Computed values

Calculations on Rb2LiCuH4 (Fddd) with r2SCAN meta-GGA yield a formation energy from the elements of -0.28 eV per atom.
Calculations on Pd6Cu3Sn (No. 11) with r2SCAN meta-GGA yield a formation energy from the elements of -0.23 eV per atom.
With r²SCAN+rVV10, we obtain for BeNiHfS4 (No. 91) a formation energy from the elements of -1.18 eV per atom.
Calculations on CdGe2I6 (No. 12) with DFT-LDA yield a formation energy from the elements of -0.74 eV per atom.
With r²SCAN+rVV10, we obtain for CuTeSe3 (No. 2) a formation energy from the elements of 0.04 eV per atom.
With DFT (PBEsol), we obtain for CsAsSTe (No. 160) a formation energy from the elements of -0.48 eV per atom.
With SCAN+rVV10, we obtain for ZrHf2S2Se4 (P3m1) a formation energy from the elements of -1.60 eV per atom.
With r²SCAN-L, we obtain for WSnTe4 (No. 8) (remark: doubtful: it includes the strain energy of another functional's geometry) a formation energy from the elements of 0.13 eV per atom.
Calculations on SrCaAg2As2 (P-3m1) with PET-OMAD-S (machine-learned potential) yield a formation energy from the elements of -0.78 eV per atom.
Calculations on CsCuO2 (No. 63) with HSE06 hybrid DFT yield a formation energy from the elements of -0.94 eV per atom.
Calculations on NaCuAlF6 (No. 163) with r2SCAN meta-GGA yield a formation energy from the elements of -3.00 eV per atom.
Calculations on ZrNi2In5 (I4/mmm) with rMS-RPBEl (remark: doubtful: it includes the strain energy of another functional's geometry) yield a formation energy from the elements of -0.21 eV per atom.
Calculations on Nb2CdC (No. 194) with HSE06 hybrid DFT yield a formation energy from the elements of -0.47 eV per atom.
With r2SCAN meta-GGA, we obtain for CeAl4 (No. 74) a formation energy from the elements of -0.35 eV per atom. Experimentally, CeAl4 (phase not stated) has a formation enthalpy of -39 kcal/mol (298 K).
With r2SCAN meta-GGA, we obtain for CaYLi2In2 (No. 164) a formation energy from the elements of -0.43 eV per atom.
With r2SCAN meta-GGA, we obtain for CsKH2I4 (No. 97) a formation energy from the elements of -0.99 eV per atom.
Calculations on SrAu4Sb2 (No. 166) with DFT (PBEsol) yield a formation energy from the elements of -0.33 eV per atom.
With DFT (PBEsol), we obtain for WAg (No. 129) a formation energy from the elements of 0.43 eV per atom.
With r2SCAN meta-GGA, we obtain for Hf5Nb2C6O2 (No. 166) a formation energy from the elements of -1.45 eV per atom.
Calculations on Ba3Al2P4 (No. 62) with r2SCAN meta-GGA yield a formation energy from the elements of -1.19 eV per atom.
Calculations on CsNa2Au3Sb2 (R-3m) with WC yield a formation energy from the elements of -0.40 eV per atom.
Calculations on GeSiSe4 (No. 4) with r²SCAN+D4 yield a formation energy from the elements of -0.41 eV per atom.
Calculations on Pb5SnO8 (No. 18) with r²SCAN+rVV10 yield a formation energy from the elements of -1.39 eV per atom.
Calculations on Zr9Re4B (No. 194) with r2SCAN meta-GGA yield a formation energy from the elements of -0.31 eV per atom.